Computed values

1. Li4Sc3USe8 (R-3m): DFT (r2SCAN) unsigned on-site spin magnetic moment (U, w/ SOC) 2.27 Bohr magnetons, total spin magnetic moment with spin-orbit coupling 2.87 μB per formula unit
2. YAl3C3 (P63/mmc), (0001) surface, ending in half a plane of Y over C: DFT (r2SCAN) work function Φ 2.34 eV
3. In2BiAs (I-42d, #122), (110) facet: r2SCAN+rVV10 surface ionization potential (IP) 4.67 eV
4. CaLa2Pt4Ge3 (P-4m2, #115): DFT (r2SCAN) average interband contribution to Im(ε) in the 800–2500 nm range 31
5. Ti4ZnAlN2 (P-6m2, #187): DFT (r2SCAN) real permittivity ε′ at 633 nm 3.6, imaginary part of the relative permittivity at 633 nm 17
6. La4Sn2P (C2/m, #12): DFT (r2SCAN) elastic modulus c46 6.1 GPa
7. KSrTbBr6 (P-31c): r2SCAN+rVV10 shifted to the HSE06 gap long-wavelength limit of the optical refractive index n∞ 1.73, high-frequency dielectric constant ε∞ 2.99, refractive index at 589 nm 1.76, static electronic birefringence 0.014, birefringence Δn at 589 nm 0.015, constringence 32
8. Cu2MnTiS4 (I-42m): DFT (r2SCAN) B/G 3.77, longitudinal wave velocity 5.24 km/s, S-wave velocity VS 2.32 km/s, Debye velocity 2.62 km/s, Debye temperature 291 K, minimum lattice thermal conductivity 0.77 W m-1 K-1
9. Pr2TiO5 (Pnma, #62), (001) facet, top layer O, then Pr: DFT (r2SCAN) (remark: 4f levels left out) filled surface-state level above Ev 0.30 eV, energy of the lowest unoccupied surface state below the CBM 0.55 eV, mean of the two principal surface stresses (tension positive) 1.9 N/m
10. Ca2ZnSbP (P2_1/m, #11): r2SCAN+rVV10 G-modulus 22.1 GPa, modulus of elasticity in tension 56.3 GPa, Poisson's coefficient ν 0.27, density 3.77 g cm⁻³, bulk modulus 38.7 GPa, Ranganathan–Ostoja-Starzewski anisotropy index 1.9
11. PaSe2I2 (C2/m, #12): r2SCAN+rVV10 unsigned on-site spin magnetic moment (Pa, w/ SOC) 0.82 Bohr magnetons, total spin magnetic moment with spin-orbit coupling 0.93 μB per formula unit
12. WIr2Pt4 (C2/m): DFT (r2SCAN) elastic modulus c44 160 GPa, elastic modulus c55 107 GPa, elastic modulus c66 175 GPa, elastic modulus c15 -14.0 GPa, elastic modulus c25 3.5 GPa, elastic modulus c35 20.7 GPa